Calculated properties

rVV10 gives PdTeSe [P21/c, No. 14] (under uniaxial strain of +1.6% in the [010] direction, other dimensions fixed) a lowest optical phonon at the zone centre (negative if imaginary) of 52.29 cm⁻¹.
HSE12s predicts that Mn3Pt [P63/mmc] (remark: doubtful: a missing or small moment may come from starting with too little spin, or none) has a lowest optical phonon at the zone centre (negative if imaginary) of -325.6 cm⁻¹.